First-principles data

Compound, Space group, Case, Theory, Remark, Electron band mass [m₀]
AgPd3Cl8, C2/m, -, r2SCAN+rVV10, -, 2.60
trigonal Mg2BeCd3Te6, P3m1, -1% biaxial strain in the (0001) plane, r2SCAN meta-GGA, -, 0.15
KTlSiF6, P312, -, r2SCAN meta-GGA, -, 0.83
tetragonal strontium plumbate, I4/mcm, -, HSE12s, -, 0.24
monoclinic C9H7NO4Zn, C2/c, -, r2SCAN+rVV10, -, 6.80
monoclinic C18H8N4O2, C2/m, +2% uniaxial strain along [100], r2SCAN+D3(BJ)-ATM, doubtful, 1.47
Pa2Am4O11, C2, -, r2SCAN meta-GGA, -, 6.80
tetragonal Cd5OS4, I-4m2, -, mTASK, -, 0.22
monoclinic Sr2La2O2S3, C2/m, -, r2SCAN meta-GGA, doubtful, 0.93
orthorhombic Mg3ZnSe2Te2, Pmm2, -, r2SCAN+D4, -, 0.21
tetragonal Ca2CuF6, P4_2/mnm, -, r2SCAN meta-GGA, -, 15.00
rhombohedral Ag3Sc3HfSe8, R-3m, -, r2SCAN meta-GGA, -, 0.98